{"compound": "cubic perovskite SrTaO3", "space_group": "Pm-3m", "method": "r2SCAN", "volume of the conventional unit cell (5 atoms) [Å³]": 65.80, "volume per atom [Å³]": 13.16}
{"compound": "Ac2MgSnO6", "space_group": "R-3", "method": "r2SCAN", "volume of the conventional unit cell (hexagonal axes) [Å³]": 403.8, "number of formula units Z": 3}
{"compound": "zirconium titanate", "space_group": "I-4m2", "method": "PBEsol", "volume of the conventional unit cell (12 atoms) [Å³]": 153.3}
{"compound": "cubic pyrochlore lead pyrotantalate", "method": "PET-MAD-S 1.6 (machine-learned potential)", "volume of the conventional unit cell [Å³]": 1233, "number of atoms in the cell": 88}